First-principles data

SiTe2 (R3) by r2SCAN+rVV10, harmonic → r2SCAN zero-point vibrational energy 31.4 meV atom⁻¹, phonon entropy at 298 K calculated with r2SCAN 120.6 J/(mol K)
monoclinic TiTa<sub>2</sub>NiSi<sub>4</sub> (Pm) by PBEsol+DMFT → Sommerfeld coefficient 5.960 mJ/(mol K²)
trigonal Zr<sub>2</sub>Ni<sub>3</sub>CuIn<sub>2</sub> (P3m1) by r²SCAN → formation energy relative to the convex hull 20 meV atom⁻¹, cohesive energy 4.64 eV atom⁻¹, total DOS at the Fermi energy 0.52 per eV per atom, bare Sommerfeld coefficient 9.76 mJ/(mol K²), ρ<sub>calc</sub> 8.40 g cm⁻³
Zn<sub>18.9</sub>In<sub>14.3</sub>Sn<sub>8.8</sub>O<sub>58</sub> glass by r2SCAN+rVV10 (remark: a learned potential made the glass) → S<sub>vib</sub> at T = 300 K 2.68 k_B per atom, zero-point vibrational energy 60.9 meV atom⁻¹